{"formula": "chalcopyrite cadmium tin diarsenide", "xc": "r2SCAN+D3(BJ)", "unit cell volume (Z = 4) [Å³]": 446.8}